Computed values

When Al1 Cu2 Fe1 O4 in #164 (at 600 K) is calculated with r2SCAN+U, the phonon thermal conductivity in the a direction inside one 100 nm grain is 7.3 W/(m·K), the single-grain lattice thermal conductivity κl (b axis, 100 nm grain) is 7.3 W/(m·K) and the single-grain lattice thermal conductivity κl (c axis, 100 nm grain) is 9.5 W/(m·K).
We ran r2SCAN meta-GGA on Hg1 Na2 O2 in #139 (at 600 K) and found that its phonon thermal conductivity in the a direction inside one 100 nm grain is 1.9 W/(m·K), its single-grain lattice thermal conductivity κl (b axis, 100 nm grain) is 1.9 W/(m·K) and its single-grain lattice thermal conductivity κl (c axis, 100 nm grain) is 3.0 W/(m·K).